Simulation summary

When the t-ZrO2(101)/Sb2Te2Se(0001) interface is calculated with r2SCAN+rVV10, the ideal work of separation is 0.332 J/m^2, the d_min (film–substrate) is 3.16 Å and the interface dipole is 0.0941 eV.

We ran r2SCAN+rVV10 on the K(110)/LaMg2(100) interface, coincidence cell 2 and found that its ideal work of separation is 0.680 J/m^2, its d_min (film–substrate) is 3.62 Å and its contact potential difference is -1.08 eV.

When the Hg3AsSe4I bilayer is calculated with r2SCAN+rVV10, the W_sep is 0.307 J/m^2, the shear stiffness Ks is 24.8 GPa/nm and the vertical separation Δz from the lower layer's top atom to the upper layer's bottom atom is 1.63 Å.

When Fe(110) on ZrO2(001) (tetragonal zirconia structure) is calculated with r2SCAN+rVV10 (remark: this method failed a lab check: a work of adhesion's change between two substrates), the ideal work of separation is 1.82 J/m^2, the adhesion work (no more than twice the surface energy of the metal) is 1.82 J/m^2 and the contact angle is 111 °. Experimentally, Fe on ZrO2 has a work of adhesion of 1.37 J/m² (liquid metal, in Ar + H2, sessile drop contact angle).

When Pm-3m NiAl(110) on P42/mnm SnO2(100) is calculated with r2SCAN+rVV10 (remark: this method failed a lab check: work of separation), the ideal work of separation is 2.16 J/m^2.

When the CoPt(001)/TiPtGe(100) interface is calculated with r2SCAN+rVV10 (remark: this method failed a lab check: work of separation), the ideal work of separation is 3.35 J/m^2.

When the ZnAs(100)/Lu2O3(100) interface is calculated with r2SCAN+rVV10, the ideal work of separation is 1.19 J/m^2, the d_min (film–substrate) is 1.98 Å and the interface dipole is 1.02 eV.

We ran r2SCAN+rVV10 on Pm-3m LaB6(111) on Pm-3m ScPd3(111) and found that its ideal work of separation is 3.73 J/m^2, its d_min (film–substrate) is 2.25 Å and its contact potential difference is -0.44 eV.

We ran r2SCAN+rVV10 on the B13C2(01-15)/AlP(110) interface (remark: this method failed a lab check: work of separation) and found that its ideal work of separation is 2.31 J/m^2.

We ran r2SCAN+rVV10 on the Zr2Si(101)/Cu(111) interface and found that its ideal work of separation is 3.04 J/m^2, its d_min (film–substrate) is 2.33 Å and its contact potential difference is -1.56 eV.

When a film of Ag(111) on rutile-type MgF2(101) is calculated with r2SCAN+rVV10 (remark: this method failed a lab check: a work of adhesion's change between two substrates), the ideal work of separation is 0.44 J/m^2, the adhesion work (no more than twice the surface energy of the metal) is 0.44 J/m^2 and the contact angle is 130 °.

When the HfW2(111)/CrBr3(0001) interface is calculated with r2SCAN+rVV10 (remark: this method failed a lab check: work of separation), the ideal work of separation is 1.66 J/m^2.

When the LuPd(111)/FePd(101) interface is calculated with r2SCAN+rVV10, the ideal work of separation is 3.01 J/m^2, the d_min (film–substrate) is 2.61 Å and the contact potential difference is -0.76 eV.

When the Ag2SO4(001)/hexagonal GaN(11-20) interface is calculated with r2SCAN+rVV10, the ideal work of separation is 1.19 J/m^2, the d_min (film–substrate) is 1.92 Å and the interface dipole is 0.296 eV.

When I-42d CuInSe2(110) on C2/m As2Te3(201) is calculated with r2SCAN+rVV10, the ideal work of separation is 0.302 J/m^2, the d_min (film–substrate) is 2.71 Å and the interface dipole is 0.653 eV.

When a film of Ca(111) on Al2O3(100) (β-gallia type) is calculated with r2SCAN+rVV10 (remark: this method failed its lab check), the ideal work of separation is 0.45 J/m^2, the adhesion work (no more than twice the surface energy of the metal) is 0.45 J/m^2 and the contact angle is 101 °.

We ran r2SCAN+rVV10 on the cubic NbN(100)/KTaO3(110) interface (remark: this method failed a lab check: work of separation) and found that its ideal work of separation is 1.31 J/m^2.

When the HfN(100)/Pt2Si(112) interface is calculated with r2SCAN+rVV10, the ideal work of separation is 2.92 J/m^2, the d_min (film–substrate) is 2.71 Å and the contact potential difference is -3.17 eV.

When the monoclinic HfZrO4(102) [ferroelectric hafnia (210)]/CuGaS2(101) interface is calculated with r2SCAN+rVV10, the ideal work of separation is 1.02 J/m^2, the d_min (film–substrate) is 1.92 Å and the interface dipole is -1.47 eV.

When the ZrTe(10-10)/SiS2(010) interface is calculated with r2SCAN+rVV10 (remark: this method failed a lab check: work of separation), the ideal work of separation is 0.29 J/m^2.

We ran r2SCAN+rVV10 on the RuB2(110)/tetragonal PbTiO3(100) interface (remark: this method failed a lab check: work of separation) and found that its ideal work of separation is 1.66 J/m^2.

We ran r2SCAN+rVV10 on P4mm PbTiO3(210) on Pa-3 RuSe2(100) and found that its ideal work of separation is 1.02 J/m^2, its d_min (film–substrate) is 2.11 Å and its interface dipole is -0.03 eV.

When the Si3Ge(112) [diamond structure (110)]/GeSe(001) interface is calculated with r2SCAN+rVV10, the ideal work of separation is 1.26 J/m^2, the d_min (film–substrate) is 2.34 Å and the interface dipole is 0.70 eV.

When the ScNiSb(100)/InP(100) interface, coincidence cell 2 is calculated with r2SCAN+rVV10, the ideal work of separation is 2.37 J/m^2, the d_min (film–substrate) is 2.22 Å and the interface dipole is -0.384 eV.

We ran r2SCAN+rVV10 on the Li(110)/Fe3C(010) interface, coincidence cell 2 and found that its ideal work of separation is 1.98 J/m^2, its d_min (film–substrate) is 2.15 Å and its contact potential difference is -0.917 eV.

When the MgB4(101)/TiO2(100) (P42/mnm) interface is calculated with r2SCAN+rVV10, the ideal work of separation is 1.68 J/m^2, the d_min (film–substrate) is 1.47 Å and the interface dipole is -2.48 eV.

We ran r2SCAN+rVV10 on Amm2 KNbO3(100) on F-43m GaAs(100), fit 2 and found that its ideal work of separation is 0.743 J/m^2, its d_min (film–substrate) is 1.91 Å and its interface dipole is -2.90 eV.

We ran r2SCAN+rVV10 on the Zr3AlN(001)/TiSi2(111) (Fddd) interface and found that its ideal work of separation is 3.05 J/m^2, its d_min (film–substrate) is 2.41 Å and its contact potential difference is -0.62 eV.

When a film of Ag(111) on TiSi2(001) (C54 type) is calculated with r2SCAN+rVV10, the ideal work of separation is 2.07 J/m^2, the adhesion work (no more than twice the surface energy of the metal) is 2.07 J/m^2, the contact angle is 48 ° and the metal–substrate distance is 2.31 Å.

We ran r2SCAN+rVV10 on Pm-3m Mg3NF3(100) on F-43m InP(100) and found that its ideal work of separation is 0.933 J/m^2, its d_min (film–substrate) is 2.26 Å and its interface dipole is -1.04 eV.

When a film of Cu3Au(111) on Al2O3(11−20) (corundum type) is calculated with r2SCAN+rVV10 (remark: this method failed a lab check: a work of adhesion's change between two substrates), the ideal work of separation is 1.27 J/m^2, the adhesion work (no more than twice the surface energy of the metal) is 1.27 J/m^2 and the contact angle is 103 °.

When a film of Au(111) on W-terminated tungsten carbide-type WC(0001) is calculated with r2SCAN+rVV10, the ideal work of separation is 4.25 J/m^2, the adhesion work (no more than twice the surface energy of the metal) is 2.45 J/m^2, the contact angle is 0 ° and the metal–substrate distance is 2.24 Å.